DFT results

compound, space group, system, functional, remark, result
Li2HfF6, "P-31m, No. 162", S-for-F substitution (SF), HSE06, further charges may be stable, (0/-) defect level above the top of the valence band 5.21 eV; (0/-) defect level below the bottom of the conduction band 4.69 eV
GaP, -, N-Si pair (NP–SiGa), HSE06, -, (+/0) defect level above the top of the valence band 1.77 eV; (+/0) defect level below the bottom of the conduction band 0.47 eV; (0/-) defect level above the top of the valence band 1.83 eV; (0/-) defect level below the bottom of the conduction band 0.40 eV
amorphous lanthanum-oxygen (40 at.% La and 60 at.% O), -, "F in an interstitial position (F_i), mean across sites", HSE06, this method failed its lab check; a learned potential made the glass, (0/-) defect level above the top of the valence band 0.75 eV; (0/-) defect level below the bottom of the conduction band 4.01 eV
La2MgNiO6, R-3, Zr on La's site, r2SCAN with HSE06 band edges, further charges may be stable, (+/0) defect level above the top of the valence band 2.03 eV; (+/0) defect level below the bottom of the conduction band 0.64 eV
Zn4P6ON12, "I-43m, No. 217", Al-for-Zn substitution (AlZn), HSE06, -, (+/0) defect level above the top of the valence band 3.77 eV; (+/0) defect level below the bottom of the conduction band 0.86 eV; (0/-) defect level above the top of the valence band 3.86 eV; (0/-) defect level below the bottom of the conduction band 0.78 eV
β-Ga2O3, -, C-Hf pair (CO–HfGa), PBE0, the host may rearrange around C_O–Hf_Ga(+2), (2+/+) defect level above the top of the valence band 2.34 eV
monoclinic ZrO2, P21/c, C on O's site next to C on O's site, r2SCAN, a level of C_O–C_O may be missing, (4+/2+) defect level above the top of the valence band 1.49 eV; (2+/+) defect level above the top of the valence band 2.76 eV; (+/0) defect level above the top of the valence band 3.04 eV; (0/2-) defect level above the top of the valence band 3.31 eV; (2-/4-) defect level above the top of the valence band 3.82 eV
zinc-blende GaAs, F-43m, Na on Ga's site, r2SCAN with HSE06 band edges, further charges may be stable, (0/-) defect level above the top of the valence band 0.32 eV; (0/-) defect level below the bottom of the conduction band 1.03 eV; (-/2-) defect level above the top of the valence band 0.68 eV; (-/2-) defect level below the bottom of the conduction band 0.67 eV
MgS, "F-43m, No. 216", H in an interstitial position (H_i), r2SCAN with HSE06 band edges, -, (+/-) defect level above the top of the valence band 2.52 eV; (+/-) defect level below the bottom of the conduction band 2.00 eV
hexagonal perovskite Ba3MgSb2O9, -, "vacancy on the O sublattice (VO), Wyckoff position 6h (0.52, 0.04, 0.25)", r2SCAN with HSE06 band edges, -, (2+/+) defect level above the top of the valence band 2.56 eV; (2+/+) defect level below the bottom of the conduction band 2.26 eV; (+/0) defect level above the top of the valence band 2.63 eV; (+/0) defect level below the bottom of the conduction band 2.19 eV; (0/-) defect level above the top of the valence band 4.05 eV; (0/-) defect level below the bottom of the conduction band 0.77 eV
TeSeO4, Cc, interstitial H, HSE06, -, (+/-) defect level above the top of the valence band 2.78 eV; (+/-) defect level below the bottom of the conduction band 1.41 eV
K5AgO2S, "P4/mmm, No. 123", vacancy on the S sublattice (VS), HSE06, further charges may be stable, (2+/+) defect level above the top of the valence band 1.34 eV; (2+/+) defect level below the bottom of the conduction band 1.60 eV; (+/0) defect level above the top of the valence band 2.21 eV; (+/0) defect level below the bottom of the conduction band 0.73 eV
SnGeS3, "P21/c, No. 14", Ge on the Sn site (GeSn), r2SCAN+rVV10 with HSE06 band edges, -, (0/2-) defect level above the top of the valence band 1.41 eV; (0/2-) defect level below the bottom of the conduction band 0.75 eV
CuGeAsS, "R3m, No. 160", H in an interstitial position (H_i), HSE06, -, (+/0) defect level above the top of the valence band 0.37 eV; (+/0) defect level below the bottom of the conduction band 0.02 eV
scheelite-type CaMoO4, "I41/a, No. 88", Mo self-interstitial (Mo_i), HSE06, -, (4+/3+) defect level above the top of the valence band 1.31 eV; (4+/3+) defect level below the bottom of the conduction band 3.75 eV; (3+/2+) defect level above the top of the valence band 2.16 eV; (3+/2+) defect level below the bottom of the conduction band 2.90 eV
zinc-blende CdTe, F-43m, F on Te's site, HSE06, -, (+/-) defect level above the top of the valence band 1.42 eV; (+/-) defect level below the bottom of the conduction band 0.15 eV
IrP2, "P21/c, No. 14", "Ge-for-P substitution (GeP), 4e site (0.34, 0.62, 0.13)", r2SCAN with HSE06 band edges, -, (0/-) defect level above the top of the valence band 0.02 eV; (0/-) defect level below the bottom of the conduction band 1.15 eV
CuAu-ordered CuAlS2, -, Al on the S site (AlS), r2SCAN with HSE06 band edges, -, (+/0) defect level above the top of the valence band 1.13 eV; (+/0) defect level below the bottom of the conduction band 1.62 eV; (0/-) defect level above the top of the valence band 1.64 eV; (0/-) defect level below the bottom of the conduction band 1.12 eV
Li5TaO5, "C2/m, No. 12", "Ta on the Li site (TaLi), Wyckoff position 4i (0.29, 0, 0.15)", r2SCAN with HSE06 band edges, further charges may be stable, (4+/3+) defect level above the top of the valence band 3.23 eV; (4+/3+) defect level below the bottom of the conduction band 2.14 eV; (3+/2+) defect level above the top of the valence band 4.05 eV; (3+/2+) defect level below the bottom of the conduction band 1.32 eV
GeSiO4, "P3121, No. 152", "vacancy on the O sublattice (VO), 6c site (0.11, 0.7, 0.28)", r2SCAN with HSE06 band edges, further charges may be stable, (2+/0) defect level above the top of the valence band 2.52 eV; (2+/0) defect level below the bottom of the conduction band 3.99 eV
MgCdTe2, "I-42d, No. 122", Al-for-Mg substitution (AlMg), r2SCAN+rVV10 with HSE06 band edges, -, (+/0) defect level above the top of the valence band 2.42 eV; (+/0) defect level below the bottom of the conduction band 0.03 eV
"amorphous silicon-nitrogen-oxygen (36.4 at.% Si, 18.2 at.% N and 45.5 at.% O)", -, "C-for-O substitution (CO), mean across sites", HSE06, this method failed its lab check in oxides; a learned potential made the glass; HSE06 spreads holes too much in silica, (2+/+) defect level above the top of the valence band 0.65 eV; (2+/+) defect level below the bottom of the conduction band 4.80 eV; (+/0) defect level above the top of the valence band 1.67 eV; (+/0) defect level below the bottom of the conduction band 3.78 eV; (0/-) defect level above the top of the valence band 2.80 eV; (0/-) defect level below the bottom of the conduction band 2.66 eV
ZnSiAsP, "I212121, No. 24", vacancy on the As sublattice (VAs), r2SCAN with HSE06 band edges, -, (+/0) defect level above the top of the valence band 0.75 eV; (+/0) defect level below the bottom of the conduction band 1.06 eV; (0/-) defect level above the top of the valence band 0.95 eV; (0/-) defect level below the bottom of the conduction band 0.87 eV
anatase TiO2, I41/amd, interstitial Mo, r2SCAN with HSE06 band edges, further charges may be stable, (3+/2+) defect level above the top of the valence band 3.00 eV; (3+/2+) defect level below the bottom of the conduction band 0.64 eV
HfO2, Pca21, W on Hf's site, r2SCAN with HSE06 band edges, further charges may be stable, (3-/4-) defect level above the top of the valence band 5.24 eV; (3-/4-) defect level below the bottom of the conduction band 0.85 eV
Ba3As2P4O16, C2/c, interstitial H, HSE06, further charges may be stable, (+/-) defect level above the top of the valence band 3.52 eV; (+/-) defect level below the bottom of the conduction band 2.65 eV
KDyS2, "R-3m, No. 166", S self-interstitial (S_i), r2SCAN+rVV10 with HSE06 band edges, 4f levels left out, (2+/+) defect level above the top of the valence band 0.38 eV; (2+/+) defect level below the bottom of the conduction band 2.84 eV; (+/0) defect level above the top of the valence band 0.46 eV; (+/0) defect level below the bottom of the conduction band 2.76 eV; (0/2-) defect level above the top of the valence band 3.05 eV; (0/2-) defect level below the bottom of the conduction band 0.16 eV
CuScS2, "P3m1, No. 156", S self-interstitial (S_i), HSE06, further charges may be stable, (0/2-) defect level above the top of the valence band 1.61 eV; (0/2-) defect level below the bottom of the conduction band 0.29 eV
InAlSb2, "I-42d, No. 122", Si-for-Al substitution (SiAl), HSE06, -, (+/0) defect level above the top of the valence band 1.33 eV; (+/0) defect level below the bottom of the conduction band 0.00 eV
BaLu2O4, "Pnma, No. 62", "Cl-for-O substitution (ClO), 4c site (0.29, 0.25, 0.85)", r2SCAN with HSE06 band edges, further charges may be stable, (+/0) defect level above the top of the valence band 4.67 eV; (+/0) defect level below the bottom of the conduction band 0.03 eV
MgTi2O2(PO4)2, "P21/c, No. 14", H in an interstitial position (H_i), HSE06, -, (+/0) defect level above the top of the valence band 3.74 eV; (+/0) defect level below the bottom of the conduction band 1.32 eV
Ag2HgSiS4, Pmn21, Ag vacancy, DD-RSH-CAM, -, (+/-) defect level above the top of the valence band 0.41 eV; (+/-) defect level below the bottom of the conduction band 1.67 eV